Calculated properties

Sc₂Zr₈O₁₉ (P4̄m2)
functional: r2SCAN
shortest Sc–O bond length: 1.96 Å
shortest Zr–O bond length: 2.07 Å

Mg2InN (R-3m)
functional: PET-OMat-S (machine-learned potential)
E_f: -0.5 eV/atom

Sn₂Se₂S (Cmc2₁)
functional: r2SCAN+rVV10
remark: elastically unstable
density: 5.71 g/cm3

Ti₃Pd₈Zn₂Sn₃ (Pm3̄m)
functional: r2SCAN
density: 9.62 g/cm3
E_hull (compound itself excluded from the hull): 36 meV per atom
energy of cohesion: 4.31 eV/atom
DOS at the Fermi level: 0.37 per eV per atom

montroydite (HgO) (Pnma), [100], [001] shear strain component = +2.25%
functional: HSE06+D3
lowest q = 0 optical phonon frequency ν_opt (minus sign if imaginary): 36.89 cm-1

BiHP₄O₁₂ (P1̄)
functional: r2SCAN
energy above the convex hull: 0.0 meV per atom
energy of cohesion: 5.00 eV/atom
density: 3.81 g/cm3
heat of formation with spin-orbit effects included: -2.061 eV/atom

LaRh(BO3)2 (R-3)
functional: r2SCAN
position of the strongest Raman peak: 647 cm-1
integrated intensity of the strongest Raman line as a percentage of the total: 40
absolute Raman scattering efficiency of the strongest line: 310 ×10⁻⁹ per cm per sr
Raman scattering efficiency dS/dΩ summed over all modes: 760 ×10⁻⁹ per cm per sr
average electronic permittivity εel: 4.35

Ba₂Te₃ (P1̄), T/K = 300
functional: r2SCAN+rVV10
a-axis phonon thermal conductivity κph: 1.2 W m⁻¹ K⁻¹
b-direction phonon thermal conductivity kph: 1.2 W m⁻¹ K⁻¹
lattice thermal conductivity κl in the c direction: 1.0 W m⁻¹ K⁻¹